{"compound": "C10H11NO4", "space_group": "P-1", "method": "r²SCAN+SOC", "r2SCAN+SOC band gap [eV]": 2.96}
{"compound": "RbScHBP2O9", "space_group": "P-1", "method": "r²SCAN+SOC", "r2SCAN+SOC band gap [eV]": 5.54}
{"compound": "monoclinic Ba3SiBr2", "space_group": "C2/m", "method": "r²SCAN+SOC", "r2SCAN+SOC band gap [eV]": 0.25}
{"compound": "Cs3PO4", "space_group": "Pnma", "method": "r²SCAN+SOC", "r2SCAN+SOC band gap [eV]": 4.26}
{"compound": "rhombohedral AgSbF6", "space_group": "R-3", "method": "r²SCAN+SOC", "r2SCAN+SOC band gap [eV]": 2.24}
{"compound": "tetragonal Nb-Os-Pt-Sn compound Nb2OsPtSn2", "space_group": "I-42d", "method": "r²SCAN+SOC", "r2SCAN+SOC band gap [eV]": 0.64}
{"compound": "monoclinic C12H12Cl4N2O4", "space_group": "C2/c", "method": "r²SCAN+SOC", "r2SCAN+SOC band gap [eV]": 4.04}
{"compound": "monoclinic Zn3AsAt3", "space_group": "Pm", "method": "r²SCAN+SOC", "r2SCAN+SOC band gap [eV]": 0.84}
{"compound": "Cd2TeS", "space_group": "R3m", "method": "r²SCAN+SOC", "r2SCAN+SOC band gap [eV]": 0.21}
{"compound": "anti-K2NiF4-type Ca4P2O", "method": "r²SCAN+SOC", "r2SCAN+SOC band gap [eV]": 1.61}
{"compound": "Au7P10I", "space_group": "P-31m", "method": "r²SCAN+SOC", "r2SCAN+SOC band gap [eV]": 0.57}
{"compound": "monoclinic barium calcium aluminum arsenide Ba2CaAl2As4", "space_group": "C2/m", "method": "r²SCAN+SOC", "r2SCAN+SOC band gap [eV]": 0.59}
{"compound": "natrolite (Na2Al2Si3O10·2H2O)", "method": "r²SCAN+SOC", "r2SCAN+SOC band gap [eV]": 5.27}
{"compound": "monoclinic K4GeO3(NH2)2", "space_group": "P21/c", "method": "r²SCAN+SOC", "r2SCAN+SOC band gap [eV]": 3.15}
{"compound": "triclinic C12H12Br2CdN2O2", "space_group": "P-1", "method": "r²SCAN+SOC", "r2SCAN+SOC band gap [eV]": 2.74}